compound; space group; functional; remark; result
ScHfTi2CoPd11; Amm2; r2SCAN; -; "density 10.66 g/cm³; energy above competing phases 42 meV/atom; cohesive energy 5.05 eV/atom; states at Fermi level 0.29 per eV per atom"
Si0.71P0.19Sr0.1O1.99 glass; -; r2SCAN+rVV10; a learned potential made the glass; "density 2.534 g/cm³; Young's modulus 57.726 GPa; mean coordination of the cations 4.251; mean bond length 1.752 Å; formation energy -2.877 eV/atom"